Calculated properties

DFT (r2SCAN) gives amorphous Ge0.9Si0.1O2 on 4H-SiC (remark: a learned potential made the glass) an insulator density of 3.483 g/cm³ and an insulator's optical permittivity of 2.513.